{"formula": "Ba3Se2Po", "sg": "P-3m1", "xc": "GGA-PBEsol", "bulk modulus [GPa]": 36}
{"formula": "tetragonal Ni12Fe3Ge", "sg": "P4/mmm, tetragonal", "xc": "r2SCAN meta-GGA", "bulk modulus [GPa]": 211}
{"formula": "hexagonal Mn3Sc3Ge2Si", "sg": "P-62m, hexagonal", "xc": "r2SCAN meta-GGA", "bulk modulus [GPa]": 95}
{"formula": "trigonal Ti3NiZnMgO9", "sg": "P3, trigonal", "xc": "r²SCAN+U", "bulk modulus [GPa]": 191}
{"formula": "cubic Be3ZnSe4", "sg": "P-43m, cubic", "xc": "r2SCAN meta-GGA", "bulk modulus [GPa]": 76}
{"formula": "Sc3Zn3O", "sg": "Fd-3m", "xc": "r2SCAN meta-GGA", "bulk modulus [GPa]": 111}
{"formula": "tetragonal Au4Y2K", "sg": "I4/mmm, tetragonal", "xc": "r2SCAN meta-GGA", "bulk modulus [GPa]": 48}
{"formula": "orthorhombic MgLi2GeSe4", "sg": "Pmn2_1, orthorhombic", "xc": "r²SCAN+rVV10", "bulk modulus [GPa]": 37}
{"formula": "tetragonal AlW2Ta3", "sg": "P4/mmm, tetragonal", "xc": "r2SCAN meta-GGA", "bulk modulus [GPa]": 220}
{"formula": "Tutton salt Cs2Ni(SO4)2·6H2O", "xc": "r²SCAN+U", "bulk modulus [GPa]": 28}
{"formula": "monoclinic FeHfScGe2", "sg": "C2/m, monoclinic", "xc": "r2SCAN meta-GGA", "bulk modulus [GPa]": 141}
{"formula": "tetragonal CuMgSi", "sg": "P4/nmm, tetragonal", "xc": "r2SCAN meta-GGA", "bulk modulus [GPa]": 91}
{"formula": "tetragonal Ru2LaAsP", "sg": "I4mm, tetragonal", "xc": "r2SCAN meta-GGA", "bulk modulus [GPa]": 118}
{"formula": "La8As3Se5", "sg": "R-3m", "xc": "r²SCAN+rVV10", "bulk modulus [GPa]": 74}
{"formula": "orthorhombic IrRhMgS4", "sg": "Imma, orthorhombic", "xc": "r2SCAN meta-GGA", "bulk modulus [GPa]": 112}
{"formula": "rhombohedral BiSnInCu3", "sg": "R3, rhombohedral", "xc": "PET-OMAD-S (machine-learned potential)", "bulk modulus [GPa]": 76}